Calculated properties

ordered Cs₀.₅Rb₀.₅CaBi (P4mm, no. 99) | PET-MAD-S 1.6 (machine-learned potential) (remark: without LO-TO splitting) | highest phonon wavenumber at q = 0 (without LO–TO splitting) 183 cm-1
film of zinc-blende BN(110) on tetragonal GeO₂(110) | r²SCAN+rVV10 with HSE06 band edges | valence band offset ΔEv (positive if lower in GeO₂) 2.35 eV | conduction band offset ΔEc (positive if lower in GeO₂) 4.39 eV
MgIr₄(110) surface (I4/m, no. 87), film 4.3 angstroms in thickness | DFT-LDA | calculated electronic band gap 0.00 eV
β-trisilicon tetranitride (P6₃/m, no. 176), C–vacancy defect pair (C_Si–V_Si) | PBE0 (remark: the host may rearrange around C_Si–v_Si(-1); the host may rearrange around C_Si–v_Si(-2); C_Si–v_Si can rearrange into a lower defect) | (−1/−2) thermodynamic transition level above the valence band edge 2.67 eV